First-principles data

formula	space group	method	result
Rb$_4$SeTe	R$\bar{3}$m	MACE-MPA-0 (machine-learned potential)	unit-cell volume (hexagonal axes) 874.2 Å³; number of formula units Z 3
MnCo3Ge2	P-3m1	r2SCAN	unit-cell volume (12 atoms) 140.8 Å³
IrTi$_4$	I4/m	PBEsol	unit-cell volume (10 atoms) 155.2 Å³; volume per atom 15.52 Å³
Mg6IrPt2	P-3m1	r2SCAN	unit-cell volume (9 atoms) 151.0 Å³
Sc2CSe	P63/mmc	r2SCAN	unit-cell volume (16 atoms) 261.6 Å³
Al$_3$In$_5$As$_4$Sb$_4$	R3m	PET-OMAD-S (machine-learned potential)	unit-cell volume (hexagonal axes) 1404 Å³; number of atoms in the cell 48
Ga$_3$AlYSr	R3m	LDA	unit-cell volume (hexagonal axes) 354.7 Å³; number of atoms in the cell 18
AgWO4	P2/c	r2SCAN	unit-cell volume (Z = 2) 151.1 Å³
Be$_2$La$_2$SiO$_7$	C2/c	HSE06	unit-cell volume 548.6 Å³; number of formula units Z 4; volume per atom 11.43 Å³
La2CCl	R-3m	LAK	unit-cell volume (hexagonal axes) 293.9 Å³; number of atoms in the cell 12
WMoS3Se	Pmn21	PET-OMat-S+D3(BJ) (machine-learned potential)	unit-cell volume 217.8 Å³; number of atoms in the cell 12
Mo6CoNiB6	C2/m	r2SCAN	unit-cell volume (28 atoms) 285.8 Å³
Al$_6$ZnCa$_2$	C2/m	PBEsol	unit-cell volume (18 atoms) 354.1 Å³
NiMnLa$_2$O$_6$	Fm$\bar{3}$m	PBEsol	unit-cell volume (Z = 4) 444.7 Å³
gold	Fm$\bar{3}$m	WC	unit-cell volume (4 atoms) 69.63 Å³
HgMgSi$_2$As$_4$	Aem2	PET-OMAD-S (machine-learned potential)	unit-cell volume 757.6 Å³; number of formula units Z 4; volume per atom 23.67 Å³
Ti$_2$Nb$_3$TaC$_3$	P3m1	r2SCAN+rVV10+SOC	unit-cell volume 122.4 Å³; number of formula units Z 1
Ga$_2$TeSe	P$\bar{6}$m2	r2SCAN+D3(BJ)	unit-cell volume 219.1 Å³; number of formula units Z 2
H$_8$Ni$_3$P$_2$O$_{12}$	P2$_1$/c	r2SCAN+rVV10	unit-cell volume (Z = 2) 405.1 Å³
Ca$_3$BaS$_4$	P4/mmm	r2SCAN+rVV10	unit-cell volume 205.6 Å³; number of formula units Z 1
MgCuInSn	P3m1	HSE06	unit-cell volume (4 atoms) 89.02 Å³
In$_3$NiCa	Pnma	r2SCAN	unit-cell volume 444.6 Å³; number of atoms in the cell 20
CoScVS4	Cm	r2SCAN+rVV10	unit-cell volume (14 atoms) 242.5 Å³; volume per atom 17.32 Å³
SnSi$_3$O$_8$	Cmmm	PBEsol	unit-cell volume (24 atoms) 213.2 Å³